Q: What does PET-OMat-S (machine-learned potential) give for MoW2C in Cmcm?
A: The E_form is 0.14 eV/atom.

Q: What does r2SCAN give for Zr5Si4 in P41212?
A: The ratio of the second-largest to the largest principal plasma energy is 1, the α_sol (flat surface) is 48 %, the visible light transmittance of a film 10 nm thick is 24 %, the localised surface plasmon Q factor (−ε1/ε2) for 633 nm light is 0.00, the optical reflectance for 633 nm light is 49 % and the polarization-dependent reflectance difference (633 nm) is 4 points.